Computed values

Li2AlRhS4 (No. 15) by HSE06 => calculated Eg^dir 2.70 eV
TiOF (Pmn21) by r2SCAN => net spin moment 0.33 Bohr magnetons per atom
wurtzite ZnO (P63mc), +2% biaxial strain in the (0001) plane, other dimensions held by HSE06 => calculated bandgap 2.45 eV; vs experiment: unstrained ZnO (wurtzite, P63mc): band gap = 3.37 eV
Ba2Zn2ClF7 (No. 11) by r2SCAN => net spin moment 0.00 Bohr magnetons per atom